Computed values

At the r2SCAN+rVV10 level, amorphous C51H49 at 1.626 g/cm³ (remark: a learned potential made the glass) shows a pressure in the simulation cell of 5.9 GPa.
According to r2SCAN+rVV10, amorphous B68N32 (ρ = 3.021 g/cm³) (remark: a learned potential made the glass) has a pressure in the simulation cell of 9.7 GPa.